## Nb2AlN (R-3m)
PBEsol results
ρ × λ (directional average): 14.13 10⁻¹⁶ Ω m²
(ρλ)_ab: 10.97 10⁻¹⁶ Ω m²
ρλ along the c-axis: 33.26 10⁻¹⁶ Ω m²
Poisson's ratio νH in the Hill approximation: 0.415
longitudinal sound velocity vl (polycrystalline): 5.748 km/s
transverse acoustic velocity vT in polycrystalline form: 2.191 km/s

## ZrAl₂Si (I4/mmm)
PBEsol results
ρ × λ (directional average): 12.55 10⁻¹⁶ Ω m²
(ρλ)_ab: 13.92 10⁻¹⁶ Ω m²
ρλ along the c-axis: 10.48 10⁻¹⁶ Ω m²
Poisson's ratio νH in the Hill approximation: 0.221
longitudinal sound velocity vl (polycrystalline): 7.197 km/s
transverse acoustic velocity vT in polycrystalline form: 4.307 km/s

## RhCu (I4₁/amd)
PBEsol results
ρ × λ (directional average): 8.699 10⁻¹⁶ Ω m²
(ρλ)_ab: 7.869 10⁻¹⁶ Ω m²
ρλ along the c-axis: 11.03 10⁻¹⁶ Ω m²
Poisson's ratio νH in the Hill approximation: 0.339
longitudinal sound velocity vl (polycrystalline): 5.515 km/s
transverse acoustic velocity vT in polycrystalline form: 2.720 km/s

## TiTaNb (P3m1)
PBEsol results
ρ × λ (directional average): 6.851 10⁻¹⁶ Ω m²
(ρλ)_ab: 7.953 10⁻¹⁶ Ω m²
ρλ along the c-axis: 5.365 10⁻¹⁶ Ω m²
Poisson's ratio νH in the Hill approximation: 0.365
longitudinal sound velocity vl (polycrystalline): 4.743 km/s
transverse acoustic velocity vT in polycrystalline form: 2.184 km/s